With DFT-r2SCAN, we obtain for K₅AgO₂Se (P4/mmm) a unit cell volume (Z = 1) of 255.1 Å³.

Calculations on MgC2O4 (P21/c) with DFT-PBE yield a unit cell volume of 150.9 Å³, a number of formula units Z of 2 and a volume per atom of 10.78 Å³.

With PET-OMat-S (machine-learned potential), we obtain for Pb₂TiSe₂S₂ (Fmm2) a volume of the unit cell of 878.7 Å³ and a number of formula units Z of 4.

With DFT-r2SCAN, we obtain for α-anhydrous magnesium sulfate a volume of the unit cell of 278.0 Å³ and a number of formula units Z of 4.

With DFT-r2SCAN, we obtain for Li₆GaSi (Cm) a unit-cell volume of 245.3 Å³ and a number of formula units Z of 2.

With rev-vdW-DF2, we obtain for Ta₃SiGe₄ (P-43m) a unit cell volume (Z = 1) of 197.0 Å³.

With DFT-HSE06, we obtain for cubic thorium(IV) oxide a unit cell volume of 173.9 Å³ and a number of formula units Z of 4.

With r²SCAN+U+rVV10, we obtain for W₂O₃I₄ (P2/m) a volume of the unit cell of 238.0 Å³, a number of formula units Z of 1 and a volume per atom of 26.45 Å³.

With optB88-vdW, we obtain for tetragonal YC2 (I4/mmm) a volume of the unit cell of 82.93 Å³, a number of atoms in the cell of 6 and a volume per atom of 13.82 Å³.

With MACE-MPA-0 (machine-learned potential), we obtain for Rb₄RhAuC₄ (P-3m1) a unit cell volume (10 atoms) of 266.7 Å³.

With DFT-r2SCAN, we obtain for BaAu₂GeS₄ (I222) a unit cell volume of 407.0 Å³, a number of formula units Z of 2 and a volume per atom of 25.44 Å³.

Calculations on MnFe2CoB4 (Pm) with DFT-r2SCAN yield a unit-cell volume of 64.72 Å³ and a number of formula units Z of 1.

Calculations on Cu₃Cr₂O₈ (P-1) with r²SCAN+U yield a conventional cell volume of 152.6 Å³, a number of atoms in the cell of 13 and a volume per atom of 11.74 Å³.

With WC, we obtain for Ni₃Ga (Fm-3m) a unit cell volume (Z = 4) of 178.4 Å³.

With r²SCAN+rVV10, we obtain for PdAlTe₂ (P2/m) a cell volume V (8 atoms) of 207.2 Å³ and a volume per atom of 25.90 Å³.

With SevenNet-0 (machine-learned potential), we obtain for Be3HgZn3S7 (R3m) a unit cell volume (hexagonal axes) of 781.8 Å³, a number of atoms in the cell of 42 and a volume per atom of 18.61 Å³.

Calculations on MgMnO₂ (P3m1) with DFT-PBE (remark: not the ground state) yield a unit cell volume of 51.80 Å³ and a number of atoms in the cell of 4.

With DFT-r2SCAN, we obtain for Pt₄Ge₂Bi₃ (C2/m) a volume of the unit cell (Z = 2) of 383.4 Å³.

Calculations on SrLaYO₄ (Pnma) with DFT-r2SCAN yield a unit cell volume of 434.3 Å³ and a number of atoms in the cell of 28.

With DFT-r2SCAN, we obtain for LiCdPO4 (Pnma) a volume of the conventional unit cell (Z = 4) of 323.4 Å³.

Calculations on CdPbSTe (R3m) with DFT-PBEsol yield a unit cell volume (hexagonal axes, 12 atoms) of 311.8 Å³ and a volume per atom of 25.98 Å³.

With DFT-PBEsol, we obtain for SrAl₂PbO₆ (R32) a unit-cell volume (hexagonal axes) of 319.5 Å³, a number of atoms in the cell of 30 and a volume per atom of 10.65 Å³.

With DFT-HSE06, we obtain for MgZnSe2 (Pmn21) a unit cell volume of 197.4 Å³ and a number of atoms in the cell of 8.

Calculations on Pd₆HgTe₂ (I4mm) with DFT-r2SCAN yield a cell volume V of 342.5 Å³ and a number of formula units Z of 2.

With PET-OMat-S (machine-learned potential), we obtain for RuV₂WO₁₀ (Pmn2₁) a cell volume (28 atoms) of 468.1 Å³ and a volume per atom of 16.72 Å³.

With HSE06+D3(BJ), we obtain for ordered Zr₀.₅Ti₀.₅SeS (P2/m) a volume of the conventional unit cell (6 atoms) of 124.9 Å³.

With DFT-PBEsol, we obtain for Nb₆CP₅ (P2/m) a unit-cell volume of 181.6 Å³ and a number of formula units Z of 1.

Calculations on LuYO₄ (Cm) with DFT-r2SCAN yield a unit cell volume of 149.9 Å³ and a number of atoms in the cell of 12.

Calculations on Sr₅SiSb₂ (Pnma) with r²SCAN+rVV10 yield a volume of the unit cell (32 atoms) of 1135 Å³ and a volume per atom of 35.46 Å³.

Calculations on SrHgHf₂O₆ (R32) with DFT-r2SCAN yield a cell volume V (hexagonal axes, 30 atoms) of 401.1 Å³ and a volume per atom of 13.37 Å³.

With DFT-PBEsol, we obtain for Cs₂RhBr₅ (P4/mmm) a volume of the unit cell (8 atoms) of 287.9 Å³ and a volume per atom of 35.99 Å³.

Calculations on Li₂CaGeSe₂S₂ (Fmm2) with DFT-r2SCAN yield a unit-cell volume (Z = 4) of 682.9 Å³ and a volume per atom of 21.34 Å³.